First-principles data

compound & symmetry & method & remark & result \\
\hline
TiPbCu$_2$O$_4$ & I$\bar{4}$m2 & DFT (PBEsol) & - & unit-cell volume 202.2 Å³; number of atoms in the cell 16 \\
NbTaBaSe$_4$ & Pbcm & HSE06 hybrid DFT & - & unit-cell volume 696.4 Å³; number of formula units Z 4 \\
TiHfPb$_2$O$_6$ & I4mm & r2SCAN meta-GGA & - & unit-cell volume 265.4 Å³; number of formula units Z 2; volume per atom 13.27 Å³ \\
Hf$_2$BiKO$_6$ & P4/mmm & PBE+rVV10L & - & unit-cell volume (10 atoms) 138.9 Å³; volume per atom 13.89 Å³ \\
CdBaF$_2$Cl$_2$ & R$\bar{3}$m & PET-OMAD-S+D3(BJ) (machine-learned potential) & - & unit-cell volume (hexagonal axes) 411.9 Å³; number of formula units Z 3; volume per atom 22.88 Å³ \\
SrBa$_3$F$_8$ & Pm$\bar{3}$m & DFT (PBEsol) & - & unit-cell volume 220.6 Å³; number of formula units Z 1 \\
CaTi2O4-type Fe$_3$O$_4$ & - & PET-OMat-S (machine-learned potential) & not the ground state & unit-cell volume (Z = 4) 289.0 Å³; volume per atom 10.32 Å³ \\
NiCr$_4$ & Fmmm & MEAM (force field) & - & unit-cell volume 234.7 Å³; number of formula units Z 4; volume per atom 11.73 Å³ \\
InAl$_3$Ga$_{12}$Sr$_2$Ba$_2$ & I4mm & DFT (PBEsol) & - & unit-cell volume 887.0 Å³; number of formula units Z 2 \\
rock salt BaTe & - & DFT-LDA & - & unit-cell volume (Z = 4) 328.6 Å³ \\
ZnTe & Pnma & r2SCAN meta-GGA & doubtful: it relaxed to a cell whose proportions differ from the given one's by over 8% & unit-cell volume 236.8 Å³; number of formula units Z 4; volume per atom 29.59 Å³ \\
Zr2O & Pnnm & r2SCAN meta-GGA & - & unit-cell volume (Z = 2) 95.30 Å³ \\